- ZrK2Ge2O6 [C2/m]: DFT (r2SCAN) zz component of the K electric-field-gradient tensor in its principal axis system -0.92 ×10²¹ V/m², η_Q(K) 0.35, abs(C_Q) for K 1.34 MHz, max. NQR freq. (K) 0.686 MHz, zz component of the Zr electric-field-gradient tensor in its principal axis system 2.04 ×10²¹ V/m², η_Q(Zr) 0.67
- BiMn3B4O12 [C2]: r2SCAN+U zz component of the Bi electric-field-gradient tensor in its principal axis system 18.6 ×10²¹ V/m², η_Q(Bi) 0.03, abs(C_Q) for Bi 190 MHz, max. NQR freq. (Bi) 31.6 MHz
- HfCe2Rb3Se6 [C2/m]: r2SCAN+rVV10 zz component of the Hf electric-field-gradient tensor in its principal axis system -3.50 ×10²¹ V/m², η_Q(Hf) 0.21, abs(C_Q) for Hf 286 MHz, max. NQR freq. (Hf) 60.9 MHz
- C12H13BrO3 [P21]: r2SCAN+rVV10 zz component of the Br electric-field-gradient tensor in its principal axis system 73.0 ×10²¹ V/m², η_Q(Br) 0.09, abs(C_Q) for Br 545 MHz, max. NQR freq. (Br) 273 MHz
- SnZnAsP [I212121]: DFT (r2SCAN) zz component of the Zn electric-field-gradient tensor in its principal axis system 1.54 ×10²¹ V/m², η_Q(Zn) 0.78, abs(C_Q) for Zn 4.54 MHz, max. NQR freq. (Zn) 1.25 MHz, zz component of the Sn electric-field-gradient tensor in its principal axis system -1.54 ×10²¹ V/m², η_Q(Sn) 0.54
- CdKBr2Cl [P21/m]: r2SCAN+rVV10 zz component of the Cl electric-field-gradient tensor in its principal axis system 10.3 ×10²¹ V/m², η_Q(Cl) 0.14, abs(C_Q) for Cl 20.4 MHz, max. NQR freq. (Cl) 10.2 MHz
- InPbF4 [P-1]: DFT (r2SCAN) zz component of the Pb electric-field-gradient tensor in its principal axis system -17.7 ×10²¹ V/m², η_Q(Pb) 0.27
- Au2NiMg [P4/mmm]: DFT (r2SCAN) zz component of the Mg electric-field-gradient tensor in its principal axis system 0.22 ×10²¹ V/m², η_Q(Mg) 0.00, abs(C_Q) for Mg 1.08 MHz, max. NQR freq. (Mg) 0.324 MHz, zz component of the Ni electric-field-gradient tensor in its principal axis system -1.68 ×10²¹ V/m², η_Q(Ni) 0.00
- SrCaAg4In2 [R-3m]: DFT (r2SCAN) zz component of the Sr electric-field-gradient tensor in its principal axis system -2.08 ×10²¹ V/m², η_Q(Sr) 0.00, abs(C_Q) for Sr 15.3 MHz, max. NQR freq. (Sr) 2.55 MHz, zz component of the Ca electric-field-gradient tensor in its principal axis system -0.82 ×10²¹ V/m², η_Q(Ca) 0.00
- Pa3ScN6 [Cmc21]: DFT (r2SCAN) zz component of the Sc electric-field-gradient tensor in its principal axis system 6.96 ×10²¹ V/m², η_Q(Sc) 0.93, abs(C_Q) for Sc 37.0 MHz, max. NQR freq. (Sc) 7.19 MHz
- RhBiS [P213]: DFT (r2SCAN) zz component of the S electric-field-gradient tensor in its principal axis system 1.31 ×10²¹ V/m², η_Q(S) 0.00, abs(C_Q) for S 2.20 MHz, max. NQR freq. (S) 1.10 MHz
- AuAgRb4P2 [C2/m]: r2SCAN+rVV10 zz component of the P electric-field-gradient tensor in its principal axis system -3.17 ×10²¹ V/m², η_Q(P) 0.44
- Ga2IrMg [P21/c]: DFT (r2SCAN) zz component of the Mg electric-field-gradient tensor in its principal axis system -1.40 ×10²¹ V/m², η_Q(Mg) 0.23, abs(C_Q) for Mg 6.72 MHz, max. NQR freq. (Mg) 2.00 MHz
- Sn3O2F2 [Pnma]: r2SCAN+rVV10 zz component of the O electric-field-gradient tensor in its principal axis system -1.62 ×10²¹ V/m², η_Q(O) 0.67, abs(C_Q) for O 1.00 MHz, max. NQR freq. (O) 0.279 MHz
- CuC3N3H4Cl [P-1]: r2SCAN+rVV10 zz component of the Cu electric-field-gradient tensor in its principal axis system 5.57 ×10²¹ V/m², η_Q(Cu) 0.87, abs(C_Q) for Cu 29.6 MHz, max. NQR freq. (Cu) 16.6 MHz, zz component of the Cl electric-field-gradient tensor in its principal axis system -6.10 ×10²¹ V/m², η_Q(Cl) 0.35
- UNa2GeSe4 [P2/m]: r2SCAN+rVV10 zz component of the Ge electric-field-gradient tensor in its principal axis system 1.56 ×10²¹ V/m², η_Q(Ge) 0.59, abs(C_Q) for Ge 7.39 MHz, max. NQR freq. (Ge) 1.20 MHz
- Hf3Ni2CuZn3 [P-62m]: DFT (r2SCAN) zz component of the Hf electric-field-gradient tensor in its principal axis system 12.1 ×10²¹ V/m², η_Q(Hf) 0.11, abs(C_Q) for Hf 986 MHz, max. NQR freq. (Hf) 211 MHz, zz component of the Ni electric-field-gradient tensor in its principal axis system 6.88 ×10²¹ V/m², η_Q(Ni) 0.00
- SnYSr2O6 [P21/c]: DFT (r2SCAN) zz component of the Sn electric-field-gradient tensor in its principal axis system 1.29 ×10²¹ V/m², η_Q(Sn) 0.41
- Ti4Al2CO [P-3m1]: DFT (r2SCAN) zz component of the O electric-field-gradient tensor in its principal axis system -0.92 ×10²¹ V/m², η_Q(O) 0.00, abs(C_Q) for O 0.570 MHz, max. NQR freq. (O) 0.171 MHz
- Al3AuCo2 [P4/mmm]: DFT (r2SCAN) zz component of the Co electric-field-gradient tensor in its principal axis system 1.24 ×10²¹ V/m², η_Q(Co) 0.00, abs(C_Q) for Co 12.6 MHz, max. NQR freq. (Co) 2.70 MHz
- GaY2Sb [Cmcm]: r2SCAN+rVV10 zz component of the Ga electric-field-gradient tensor in its principal axis system -5.16 ×10²¹ V/m², η_Q(Ga) 0.61, abs(C_Q) for Ga 21.3 MHz, max. NQR freq. (Ga) 11.3 MHz, zz component of the Sb electric-field-gradient tensor in its principal axis system -1.74 ×10²¹ V/m², η_Q(Sb) 0.28
- PtV2C [R-3m]: DFT (r2SCAN) zz component of the V electric-field-gradient tensor in its principal axis system 0.83 ×10²¹ V/m², η_Q(V) 0.00, abs(C_Q) for V 1.04 MHz, max. NQR freq. (V) 0.223 MHz, η_Q(C) 0.00
- C13H11IN2O4S [P-1]: r2SCAN+rVV10 zz component of the S electric-field-gradient tensor in its principal axis system 5.70 ×10²¹ V/m², η_Q(S) 0.09, abs(C_Q) for S 9.56 MHz, max. NQR freq. (S) 4.79 MHz, zz component of the I electric-field-gradient tensor in its principal axis system 107 ×10²¹ V/m², η_Q(I) 0.09
- RaCo2N2 [I4/mcm]: DFT (r2SCAN) zz component of the N electric-field-gradient tensor in its principal axis system 2.66 ×10²¹ V/m², η_Q(N) 0.94, abs(C_Q) for N 1.31 MHz, max. NQR freq. (N) 1.29 MHz